Simulation summary

Crystal	Symmetry	Functional	Volume of the conventional unit cell [Å³]	Number of formula units Z
K$_3$SbS$_3$	P2$_1$3	r2SCAN+rVV10	826.8	4